formula  symmetry  theory  result
RhPd  P4/mmm  MACE-MPA-0 (machine-learned potential)  unit cell volume 29.49 Å³; number of atoms in the cell 2; volume per atom 14.75 Å³
Sr3Os2Tc2O12  R32  r2SCAN+rVV10  unit cell volume (hexagonal axes, Z = 3) 707.9 Å³; volume per atom 12.42 Å³
Co4GeSi  Pmn2_1  r²SCAN  volume of the conventional unit cell 130.8 Å³; number of atoms in the cell 12; volume per atom 10.90 Å³
CaAgCuCl4  P4/mmm  r²SCAN  unit cell volume 328.2 Å³; number of formula units Z 2; volume per atom 23.44 Å³
TaNbSe  P4/nmm  optB86b-vdW  volume of the conventional unit cell (Z = 2) 112.4 Å³
hexagonal LiZnSb  P63mc  r²SCAN  cell volume V (6 atoms) 121.2 Å³
TiGeO4  I4_1md  r²SCAN  volume of the conventional unit cell 237.1 Å³; number of atoms in the cell 24
SnSi  Pmma  GGA-PBEsol  unit cell volume 212.5 Å³; number of formula units Z 4
VW  Pm-3m  GGA-PBEsol  unit cell volume (Z = 1) 28.32 Å³
PtCd4  Ccce  r²SCAN  unit-cell volume 479.0 Å³; number of formula units Z 4; volume per atom 23.95 Å³
BaY2S3  P-3m1  GGA-PBEsol  volume of the conventional unit cell (Z = 1) 139.4 Å³
C14 TiMn2  -  LDA  cell volume (Z = 4) 142.7 Å³
Ni2CuSb  P4/mmm  r²SCAN  conventional cell volume (Z = 1) 52.36 Å³
TlAlS2  I4/mcm  AM05  volume of the conventional unit cell 395.0 Å³; number of formula units Z 4
RuIr3Te8  P-3m1  r²SCAN  unit-cell volume 300.2 Å³; number of atoms in the cell 12
Ta3VO10  Pm  MACE-MPA-0 (machine-learned potential)  cell volume V 192.7 Å³; number of formula units Z 1
magnesium sulfide  F-43m  HSE06  unit cell volume (Z = 4) 181.7 Å³
CdZn3S4  I-42m  r²SCAN  conventional cell volume 334.2 Å³; number of formula units Z 2
Ba2AgAsSe  P6_3/mmc  HSE06  cell volume 313.0 Å³; number of atoms in the cell 10; volume per atom 31.30 Å³
Ca2Pt2GaSn3  Cm  r²SCAN  cell volume (Z = 2) 350.9 Å³
TaAlCu4  F-43m  HSE06  unit cell volume (24 atoms) 320.8 Å³
Ga4N3As  Pmm2  PET-OMAD-S (machine-learned potential)  unit-cell volume 108.5 Å³; number of formula units Z 1
SnGe4Si  Imm2  r²SCAN  cell volume 290.8 Å³; number of atoms in the cell 12; volume per atom 24.24 Å³
TiNb2Si6  C222  r2SCAN+SOC  unit-cell volume 258.7 Å³; number of formula units Z 2